When Ca5Pd2Sb (space group I4/mcm) is calculated with r2SCAN, the volume of the unit cell (32 atoms) is 892.5 Å³ and the volume per atom is 27.89 Å³.